First-principles data

Formula & Space group & Case & Functional & Remark & Result \\
\hline
Zr$_{4}$MnN$_{2}$ & Cmcm & - & r²SCAN & - & E above hull 61 meV per atom; energy of cohesion 6.22 eV per atom; total DOS at the Fermi energy 0.43 per eV per atom; Sommerfeld parameter γ from the bare DOS at E$_{F}$ 7.14 mJ/(mol K²); ρ 6.85 g cm⁻³ \\
melt-quenched amorphous Si$_{72}$H$_{23}$N$_{5}$ (mass density 2.150 g cm⁻³) & - & - & r2SCAN+rVV10 & a learned potential made the glass & phonon contribution to the entropy at 300 K 2.00 k_B per atom; zero-point vibrational energy (ZPVE) 98.4 meV per atom \\
BaIrRh2In4 & R-3m & +4.5% biaxial strain in the (11-20) plane, other dimensions held & PBEsol+DMFT & - & Sommerfeld coefficient γ 12.304 mJ/(mol K²) \\
SrCmN$_{2}$ & R-3m & - & r²SCAN & - & E above hull 25 meV per atom; energy of cohesion 4.89 eV per atom; total DOS at the Fermi energy 0.48 per eV per atom; Sommerfeld parameter γ from the bare DOS at E$_{F}$ 1.35 ×10⁻⁴ k_B/K per atom; ρ 9.00 g cm⁻³; total moment μ$_{tot}$ 6 μB per formula unit \\
Ti$_{2}$Si & I4/mcm & - & r²SCAN & - & phonon entropy at 50 K 1.5 J/(mol K); phonon entropy at 100 K 12.0 J/(mol K); phonon entropy at 200 K 40.8 J/(mol K); phonon entropy at 298 K 64.8 J/(mol K); phonon entropy at 600 K 113.1 J/(mol K); phonon entropy at 1000 K 150.6 J/(mol K) \\
Cs$_{2}$Pt$_{3}$S$_{4}$ & Fmmm & - & r2SCAN+rVV10 & - & phonon entropy at 50 K 64.8 J/(mol K); phonon entropy at 100 K 142.2 J/(mol K); phonon entropy at 200 K 257.4 J/(mol K); phonon entropy at 298 K 336.6 J/(mol K); phonon entropy at 600 K 486.9 J/(mol K); phonon entropy at 1000 K 600.3 J/(mol K) \\
TiPdPb & F-43m & - & PET-OMAD-S (machine-learned potential) & - & lowest optical phonon frequency at Γ (imaginary shown as negative) 164.7 1/cm; coefficient of linear expansion at 300 K averaged over the three principal axes 7.575 10⁻⁶/K; heat-capacity-weighted average of the mode Grüneisen parameters at 300 K 1.298; heat capacity C$_{p}$ at 300 K 72.00 J/(mol K); third-law entropy at 298.15 K 110.88 J/(mol K) \\
Pd$_{4}$BiAs & P2$_{1}$/m & - & r²SCAN & - & E above hull 83 meV per atom; energy of cohesion 3.85 eV per atom; total DOS at the Fermi energy 0.44 per eV per atom; Sommerfeld parameter γ from the bare DOS at E$_{F}$ 6.30 mJ/(mol K²); ρ 11.3 g cm⁻³; ΔH$_{f}$ (incl. SOC) -0.228 eV per atom \\
KNiAs & C2/m & - & r2SCAN+rVV10 & - & E above hull 26 meV per atom; energy of cohesion 3.38 eV per atom; total DOS at the Fermi energy 0.54 per eV per atom; Sommerfeld parameter γ from the bare DOS at E$_{F}$ 3.84 mJ/(mol K²); ρ 3.91 g cm⁻³ \\
Pd$_{3}$In & Pm-3m & - & PBEsol+DMFT & - & Sommerfeld coefficient γ 4.732 mJ/(mol K²) \\
Pt$_{3}$Cu$_{4}$ & R-3 & - & r²SCAN & - & E above hull 40 meV per atom; energy of cohesion 4.80 eV per atom; total DOS at the Fermi energy 0.59 per eV per atom; Sommerfeld parameter γ from the bare DOS at E$_{F}$ 9.73 mJ/(mol K²); ρ 15.16 g cm⁻³; ΔH$_{f}$ (incl. SOC) -0.126 eV per atom \\
ZrCoP & Pnma & - & r²SCAN & - & phonon entropy at 50 K 2.7 J/(mol K); phonon entropy at 100 K 16.2 J/(mol K); phonon entropy at 200 K 47.7 J/(mol K); phonon entropy at 298 K 72.6 J/(mol K); phonon entropy at 600 K 121.2 J/(mol K); phonon entropy at 1000 K 158.7 J/(mol K) \\
BaHfN$_{2}$ & P4/nmm & - & r²SCAN & - & phonon entropy at 50 K 12.8 J/(mol K); phonon entropy at 100 K 37.2 J/(mol K); phonon entropy at 200 K 77.6 J/(mol K); phonon entropy at 298 K 108.4 J/(mol K); phonon entropy at 600 K 170.8 J/(mol K); phonon entropy at 1000 K 220.0 J/(mol K) \\
MgZrPdAg & F-43m & - & PET-OMAD-S (machine-learned potential) & - & lowest optical phonon frequency at Γ (imaginary shown as negative) 85.73 1/cm; coefficient of linear expansion at 300 K averaged over the three principal axes 14.10 10⁻⁶/K; heat-capacity-weighted average of the mode Grüneisen parameters at 300 K 2.099; heat capacity C$_{p}$ at 300 K 97.68 J/(mol K); third-law entropy at 298.15 K 154.60 J/(mol K) \\
Ag2Ga2TeS3 & C2 & - & r²SCAN & - & C$_{V}$,m at 50 K 73.6 J/(mol K); C$_{V}$,m at 100 K 124.8 J/(mol K); C$_{V}$,m at 200 K 171.2 J/(mol K); C$_{V}$,m at 298 K 185.6 J/(mol K); C$_{V}$,m at 600 K 196.0 J/(mol K); C$_{V}$,m at 1000 K 198.4 J/(mol K) \\
CsHoSiS$_{4}$ & P2$_{1}$2$_{1}$2$_{1}$ & - & r2SCAN+rVV10 & - & C$_{V}$,m at 50 K 51.8 J/(mol K); C$_{V}$,m at 100 K 95.9 J/(mol K); C$_{V}$,m at 200 K 137.2 J/(mol K); C$_{V}$,m at 298 K 154.0 J/(mol K); C$_{V}$,m at 600 K 168.7 J/(mol K); C$_{V}$,m at 1000 K 172.2 J/(mol K) \\
Co3Ir2Si5 & C2/m & +0.8% uniaxial strain along [100] & PBEsol+DMFT & - & Sommerfeld coefficient γ 16.56 mJ/(mol K²) \\
Ba2Bi2S5 & C2/m & - & r2SCAN+rVV10 & - & C$_{V}$,m at 50 K 93.6 J/(mol K); C$_{V}$,m at 100 K 162.0 J/(mol K); C$_{V}$,m at 200 K 204.3 J/(mol K); C$_{V}$,m at 298 K 215.1 J/(mol K); C$_{V}$,m at 600 K 222.3 J/(mol K); C$_{V}$,m at 1000 K 223.2 J/(mol K) \\
Zn-substituted CuGa$_{2}$ (3 of 14 Ga sites) & - & - & r²SCAN & - & volume change on formation from the elements -6.38 %; formation energy -0.0650 eV/atom; energy relative to competing phases 0.021 eV/atom \\
Sr$_{2}$HfNiO$_{6}$ & P4/mmm & (110) in-plane biaxial strain of -2.25%, no out-of-plane cell relaxation & PBEsol+DMFT & - & Sommerfeld coefficient γ 3.77 mJ/(mol K²) \\
Sc$_{2}$HfTiP$_{4}$ & P2/m & - & r²SCAN & - & E above hull 44 meV per atom; energy of cohesion 5.59 eV per atom; total DOS at the Fermi energy 0.47 per eV per atom; Sommerfeld parameter γ from the bare DOS at E$_{F}$ 8.80 mJ/(mol K²); ρ 5.18 g cm⁻³; ΔH$_{f}$ (incl. SOC) -1.508 eV per atom \\
Y$_{8}$Ni$_{4}$Al$_{3}$Ga & I4/mmm & - & PBEsol+DMFT & - & Sommerfeld coefficient γ 26.48 mJ/(mol K²) \\
PtGa(s) & - & - & r²SCAN & - & volume change on formation from the elements -13.7 %; formation energy -130.4 kJ/mol; energy relative to competing phases -11.0 kJ/mol; Young's modulus 168 GPa; bulk modulus B 191 GPa; G 62 GPa \\
Sr$_{4}$Ir$_{6}$O$_{19}$ & I23 & - & r²SCAN & - & C$_{V}$,m at 50 K 110 J/(mol K); C$_{V}$,m at 100 K 249 J/(mol K); C$_{V}$,m at 200 K 450 J/(mol K); C$_{V}$,m at 298 K 560 J/(mol K); C$_{V}$,m at 600 K 673 J/(mol K); C$_{V}$,m at 1000 K 705 J/(mol K) \\